Simulation summary

According to DFT (r2SCAN), MgCd2Te3 (space group Cmc21, orthorhombic) has a unit cell volume of 834.6 Å³ and a number of atoms in the cell of 24.

At the r2SCAN+U+rVV10 level, Tl4VCl7 (space group C2/m, monoclinic) shows a unit cell volume of 684.2 Å³ and a number of formula units Z of 2.

At the HSE06+D3 level, Sb6STe8 (space group Cm, monoclinic) shows a unit cell volume (Z = 2) of 944.3 Å³ and a volume per atom of 31.48 Å³.

According to HSEsol, RbCdBr3 (space group Pnma) has a unit cell volume (Z = 4) of 617.6 Å³ and a volume per atom of 30.88 Å³.

According to HSE06+D3(BJ), CaOBr (space group C2/m, monoclinic) has a unit cell volume (12 atoms) of 249.2 Å³.

According to DFT-PBEsol, SrCuSn (space group P63/mmc, hexagonal) has a unit cell volume (Z = 2) of 157.7 Å³ and a volume per atom of 26.29 Å³.

According to DFT-PBEsol, Nb8MoC8 (space group P-31m, trigonal) has a unit cell volume of 196.0 Å³ and a number of formula units Z of 1.

According to optB88-vdW, ordered MgS0.25Te0.75 (space group P-4m2, tetragonal) has a unit cell volume of 249.2 Å³ and a number of atoms in the cell of 8.

At the PET-OMAD-S (machine-learned potential) level, CuAu2In (space group P4/mmm, tetragonal) shows a unit cell volume of 66.38 Å³ and a number of formula units Z of 1.

At the r2SCAN+rVV10 level, C16H14O2 (space group P21212, orthorhombic) shows a unit cell volume (Z = 2) of 579.8 Å³.

According to vdW-DF-cx, BiSbSe2S2 (space group Cmc21, orthorhombic) has a unit cell volume of 605.8 Å³ and a number of atoms in the cell of 24.

At the DFT (r2SCAN) level, IrV2S4 (space group C2/m, monoclinic) shows a unit cell volume of 227.8 Å³, a number of formula units Z of 2 and a volume per atom of 16.27 Å³.

According to DFT-PBE, PbZrO2Se (space group P4/mmm, tetragonal) has a unit cell volume of 96.43 Å³ and a number of atoms in the cell of 5.

At the r2SCAN+D4 level, In4SiS3 (space group Pmmm, orthorhombic) shows a unit cell volume (Z = 1) of 173.6 Å³.

At the DFT-PBEsol level, HfIn3N4 (space group Pm-3m, cubic) shows a unit cell volume (8 atoms) of 101.3 Å³.

According to DFT (r2SCAN), HfNi15Zn4 (space group P4/mmm) has a unit cell volume of 226.8 Å³, a number of atoms in the cell of 20 and a volume per atom of 11.34 Å³.

At the DFT (LDA) level, Ti2LiAl3 (space group Cmmm, orthorhombic) shows a unit cell volume of 181.7 Å³, a number of atoms in the cell of 12 and a volume per atom of 15.14 Å³.

At the DFT (r2SCAN) level, NiSi64 (space group P-43m) shows a unit cell volume of 1291 Å³ and a number of atoms in the cell of 65.

According to rVV10, ZrPtSSe3 (space group Pm, monoclinic) has a unit cell volume of 138.6 Å³ and a number of formula units Z of 1.

At the SevenNet-l3i5 (machine-learned potential) level, BaMg2LaCo (space group P4/mmm, tetragonal) shows a unit cell volume (5 atoms) of 147.6 Å³ and a volume per atom of 29.51 Å³.

According to GFN1-xTB (tight binding), Sn4Si3C (space group Pm, monoclinic) has a unit cell volume (Z = 1) of 152.7 Å³ and a volume per atom of 19.08 Å³.

At the optB88-vdW level, TiRhIr2Al8 (space group P4/mmm) shows a unit cell volume of 219.1 Å³ and a number of formula units Z of 1.

At the PET-OMat-S (machine-learned potential) level, V2C (divanadium carbide) (space group Fd-3m, cubic) shows a unit cell volume (Z = 16) of 536.1 Å³ and a volume per atom of 11.17 Å³.

According to MACE-MPA-0 (machine-learned potential), BaAu5 (space group P6/mmm, hexagonal) has a unit cell volume of 137.8 Å³, a number of atoms in the cell of 6 and a volume per atom of 22.97 Å³.

According to MACE-MPA-0 (machine-learned potential), MnCuAl2 (space group P4/mmm, tetragonal) has a unit cell volume (Z = 1) of 52.59 Å³.

According to r2SCAN+U, FeOF (iron oxyfluoride) (space group P-6m2, hexagonal) has a unit cell volume of 36.93 Å³ and a number of atoms in the cell of 3.

According to DFT (r2SCAN), LaNi2Ga2 (space group I4/mmm, tetragonal) has a unit cell volume of 176.4 Å³ and a number of atoms in the cell of 10.

At the DFT (r2SCAN) level, Mo2SbS2 (space group P21/m) shows a unit cell volume (10 atoms) of 192.0 Å³.

According to DFT (r2SCAN), Y5AgCdBi (space group Fmmm, orthorhombic) has a unit cell volume (Z = 8) of 1799 Å³ and a volume per atom of 28.11 Å³.

According to hybrid DFT (HSE06), Tl3MnCl5 (space group I4/mcm) has a unit cell volume of 1098 Å³ and a number of atoms in the cell of 36.

According to DFT-PBEsol, Ge2SnSiO8 (space group P1) has a unit cell volume of 205.9 Å³ and a number of formula units Z of 1.

According to DFT (r2SCAN), HfNiZnAl (space group F-43m, cubic) has a unit cell volume (16 atoms) of 235.4 Å³ and a volume per atom of 14.71 Å³.